Computed values

| formula | functional | remark | result |
|---|---|---|---|
| a-Sn₂₆.₉Zn₆.₅Ga₂.₅O₆₄.₁ | r2SCAN with HSE06's shift | a learned potential made the glass | calculated Tauc gap 2.161 eV; index of refraction (n) for 633 nm light 2.078 |
| a-GeS (atomic ratio Ge:S = 22:78) | r2SCAN with HSE06's shift | a learned potential made the glass; this method failed a lab check: Tauc gap, between like materials | calculated Tauc gap 2.547 eV |
| amorphous Sb25Si20Ge13Se42 | r2SCAN with HSE06's shift | a learned potential made the glass; this method failed a lab check: Tauc gap, between like materials | calculated Tauc gap 0.944 eV |
| a-SiSe (atomic ratio Si:Se = 44:56) | r2SCAN with HSE06's shift | a learned potential made the glass; this method failed a lab check: Tauc gap, between like materials | calculated Tauc gap 2.205 eV |
| a-Si₂₆.₄Al₉.₃O₅₉.₁N₅.₁ | r2SCAN with HSE06's shift | a learned potential made the glass | calculated Tauc gap 6.132 eV; index of refraction (n) for 633 nm light 1.532 |
| a-Si₂₇.₅Y₁₄.₂O₂₂.₁N₃₆.₁ | r2SCAN with HSE06's shift | a learned potential made the glass | calculated Tauc gap 4.506 eV; index of refraction (n) for 633 nm light 2.017 |
| amorphous Sn76Zr14In10 oxide | r2SCAN with HSE06's shift | a learned potential made the glass | calculated Tauc gap 2.665 eV; index of refraction (n) for 633 nm light 2.081 |
| a-B₁₅.₄Al₁₄.₉Si₁₁.₂O₃₉.₈N₁₈.₇ | r2SCAN with HSE06's shift | a learned potential made the glass | calculated Tauc gap 5.617 eV; index of refraction (n) for 633 nm light 1.699 |
| amorphous Si20Ge19As15Te46 | r2SCAN with HSE06's shift | a learned potential made the glass; this method failed a lab check: Tauc gap, between like materials | calculated Tauc gap 0.570 eV |